First-principles data

formula & symmetry & functional & remark & energy relative to the composition-weighted average of MgSe and BaSe in their Fm-3m forms [meV/atom] \\
\hline
tetragonal MgBaSe2 & No. 123 & r2SCAN & doubtful: the cell and its end members may not have kept one structure & 333.0 \\